Calculated properties

We ran r²SCAN+rVV10 on P63/mcm Sc5Ge3(0001) on I41/a SrWO4(112) and found that its shortest nearest-neighbour distance across the interface is 1.99 Å and its interfacial dipole energy is -0.73 eV. When Cmcm InPO4(011) on P4/nmm WO3(001) is calculated with r²SCAN+rVV10, the shortest nearest-neighbour distance across the interface is 2.06 Å and the interfacial dipole energy is 0.93 eV. We ran r²SCAN+rVV10 on P21/c Pt5Se4(001) on Pm-3m KMgH3(110) and found that its shortest nearest-neighbour distance across the interface is 1.64 Å and its interfacial dipole energy is 1.79 eV. When monoclinic NbSb2(001)/tetragonal CdSnP2(110) is calculated with r²SCAN+rVV10, the shortest nearest-neighbour distance across the interface is 2.42 Å and the interfacial dipole energy is -1.30 eV. When α-Ta(110)/orthorhombic PdSe2(001) is calculated with r²SCAN+rVV10, the shortest nearest-neighbour distance across the interface is 2.56 Å and the interfacial dipole energy is 0.10 eV. We ran r²SCAN+rVV10 on cubic LaCd(110)/cubic LaAlO3(110) and found that its shortest nearest-neighbour distance across the interface is 2.52 Å and its interfacial dipole energy is 0.23 eV. We ran r²SCAN+rVV10 on hexagonal NiSb(0001)/orthorhombic AuSn4(001) and found that its shortest nearest-neighbour distance across the interface is 2.46 Å. We ran r²SCAN+rVV10 on P63/mmc Ti(0001) on C2/m Ni3Sn4(100) and found that its shortest nearest-neighbour distance across the interface is 2.38 Å. When cubic InP(100)/hexagonal LaSeF(10-10) is calculated with r²SCAN+rVV10, the shortest nearest-neighbour distance across the interface is 2.15 Å. We ran r²SCAN+rVV10 on cubic TaIr3(110)/rhombohedral LaAlO3(10-14) and found that its shortest nearest-neighbour distance across the interface is 1.93 Å and its interfacial dipole energy is 0.250 eV. We ran r²SCAN+rVV10 on orthorhombic ScGe2(021)/tetragonal Bi2O2Se(103) and found that its shortest nearest-neighbour distance across the interface is 1.93 Å. We ran r²SCAN+rVV10 on cubic CaS(100)/cubic MgAl2O4(100) and found that its shortest nearest-neighbour distance across the interface is 2.16 Å.